| compound | space group | theory | result |
|---|---|---|---|
| AgCuIn2S4 | I-42m, #121 | PET-MAD-S 1.6 (machine-learned potential) | volume of the unit cell 364.7 Å³; number of atoms in the cell 16 |
| W4MoC5 | Cm, #8 | PET-MAD-S 1.6 (machine-learned potential) | unit cell volume 210.2 Å³; number of atoms in the cell 20 |
| Cs2S3 (dicesium trisulfide) | Cmc2_1, #36 | DFT (PBE) | cell volume 735.4 Å³; number of formula units Z 4; volume per atom 36.77 Å³ |
| Fe12As3P4 | P-6 | DFT (PBE) | unit cell volume (Z = 1) 221.2 Å³ |
| YNbF6 | P3, #143 | r2SCAN meta-GGA | unit cell volume 1215 Å³; number of atoms in the cell 72 |
| Cs2MgPbSe3S | Cm, #8 | r2SCAN meta-GGA | unit cell volume 533.3 Å³; number of atoms in the cell 16 |
| BeZn3Te4 | Cm, #8 | DFT (PBE) | conventional cell volume (32 atoms) 885.9 Å³ |
| PtS (platinum(II) sulfide) | P4_2/mmc, #131 | SOGGA | unit cell volume (Z = 2) 72.36 Å³; volume per atom 18.09 Å³ |